Computed values

[r2SCAN+rVV10] SrHF₃ [Pnma]: conventional cell volume (20 atoms) = 231.6 Å³, volume per atom = 11.58 Å³
[DFT-PBEsol] L12 YAl₃: conventional cell volume (Z = 1) = 75.23 Å³
[DFT-r2SCAN] Al₂₈SiC₂₀ [C2/m]: conventional cell volume (Z = 2) = 1153 Å³
[DFT-r2SCAN] La3CoZn [C2/m]: conventional cell volume (Z = 4) = 534.2 Å³
[HSE06+D3(BJ)] C₈H₆S₂ [P2₁/c]: conventional cell volume = 367.9 Å³, number of atoms in the cell = 32
[DFT-PBEsol] ScNi₅ [F4̄3m]: conventional cell volume = 285.8 Å³, number of atoms in the cell = 24
[PET-MAD-S 1.6 (machine-learned potential)] Lu₄IrCuZn₂ [R3̄m]: conventional cell volume (hexagonal axes, Z = 3) = 467.4 Å³
[DFT-PBEsol] InN [P6̄m2]: conventional cell volume (Z = 1) = 25.93 Å³